Q: What does PET-OMat-S (machine-learned potential) give for GeC5Si2 (Cm)?
A: The cell volume V is 154.0 Å³ and the number of formula units Z is 2.

Q: What does TPSS give for GaCdAsSe (R3m)?
A: The volume of the unit cell (hexagonal axes, 12 atoms) is 314.3 Å³ and the volume per atom is 26.19 Å³.

Q: What does PET-OMat-S (machine-learned potential) give for Li12Mn4SO11 (Amm2) (remark: not the ground state)?
A: The conventional cell volume is 621.4 Å³ and the number of formula units Z is 2.

Q: What does SevenNet-l3i5 (machine-learned potential) give for CdPbTe2 (R3m)?
A: The unit-cell volume (hexagonal axes, 12 atoms) is 502.5 Å³ and the volume per atom is 41.88 Å³.

Task: estimate the PET-MAD-S 1.6 (machine-learned potential) result for SnGeSi2O8 (Imm2).
Answer: cell volume 222.2 Å³ and number of formula units Z 2

Task: estimate the r²SCAN result for NbAgK2O4 (I-4).
Answer: unit cell volume 306.7 Å³, number of formula units Z 2 and volume per atom 19.17 Å³

Task: estimate the GGA-PBEsol result for NbSc2PbO6 (R32).
Answer: unit cell volume (hexagonal axes) 379.8 Å³ and number of formula units Z 3

Q: What does r²SCAN give for Ti5SiBi2 (I4/mcm)?
A: The cell volume is 581.1 Å³ and the number of formula units Z is 4.

Task: estimate the GGA-PBE result for AgCuCl2 (P3m1).
Answer: unit cell volume 93.32 Å³ and number of atoms in the cell 4

Q: What does r²SCAN0 give for Pd7BaClF15 (Pm)?
A: The volume of the conventional unit cell (24 atoms) is 365.5 Å³.

Task: estimate the GGA-PBEsol result for Sn3GeRuP4 (P1).
Answer: volume of the conventional unit cell (9 atoms) 185.9 Å³

Q: What does r²SCAN+U give for Sr2MnTiO6 (Fm-3m)?
A: The unit cell volume is 456.8 Å³ and the number of atoms in the cell is 40.

Task: estimate the r²SCAN result for Mg2CdS3 (Fdd2).
Answer: unit cell volume 2258 Å³, number of atoms in the cell 96 and volume per atom 23.52 Å³

Q: What does r²SCAN give for Sr2Ge2F (C2/m)?
A: The unit cell volume is 490.6 Å³ and the number of formula units Z is 4.

Q: What does SevenNet-0 (machine-learned potential) give for ZrNbO4 (P-4m2)?
A: The unit cell volume is 68.43 Å³, the number of atoms in the cell is 6 and the volume per atom is 11.40 Å³.

Q: What does PET-MAD-S 1.6 (machine-learned potential) give for GaIn5AsPSb4 (Cm)?
A: The cell volume (24 atoms) is 745.9 Å³.